Q: What does r2SCAN+rVV10 give for orthorhombic MgP₂ [Pna2₁]?
A: The mean atomic volume is 22.9 A^3/atom.

Q: What does r2SCANh give for rhombohedral B₂BiO₆Sc [R3̄]?
A: The mean atomic volume is 11.3 A^3/atom.

Q: What does r2SCAN+rVV10 give for K2HoYTe4 [P2/m]?
A: The mean atomic volume is 34.7 A^3/atom.

Q: What does DFT (LDA) give for kesterite Ag₂Se₄SiZn?
A: The mean atomic volume is 22.9 A^3/atom.